DFT results

[PBEsol] NaLi3Sn2O6 [P1, no. 1] (remark: doubtful: the cell and its end members may not have kept one structure): mixing energy relative to Na2SnO3 and Li2SnO3 in the C2/c structure = 18.18 meV per atom